Computed values

Task: estimate the HISS result for trigonal Ge3O14Pb3Si2Zn (P321).
Answer: theoretical bandgap energy E_g from HISS 4.90 eV and offset of the lowest direct gap above the band gap calculated with HISS 0.29 eV